Task: estimate the LDA result for NaLiGa2Te4 (No. 82).
Answer: directionally averaged hole effective mass (harmonic mean) 0.360 m0

Task: estimate the r²SCAN result for TiAl3-type TaGa3.
Answer: theoretical density 10.41 g/cm³, energy relative to the most stable decomposition products 5 meV atom⁻¹, cohesion energy 4.32 eV per atom and total density of states (TDOS) at E_F 0.16 per eV per atom

Measurements on CsCrCl3 (phase not stated) find an ordered moment of 3.2 μB (for Cr, neutron diffraction).
Task: estimate the r2SCAN+rVV10 result for CsCrCl3 (Pm-3m).
Answer: maximum on-site magnetic moment 3.55 Bohr magnetons, magnetisation μ_0M 0.37 T, absolute DOS spin polarization at E_F 100 % and energy by which FM order is favored over the best competing order 33.6 meV per magnetic atom

Q: What does r²SCAN give for Rb2MoRu3As4 (C222)?
A: The theoretical density is 6.26 g/cm³, the cohesion energy is 4.13 eV per atom and the total density of states (TDOS) at E_F is 0.66 per eV per atom.